Calculated properties

r²SCAN gives Cu2RuO5 (copper ruthenium oxide) (P2_1/c) a unit cell volume of 324.8 Å³, a number of formula units Z of 4 and a volume per atom of 10.15 Å³.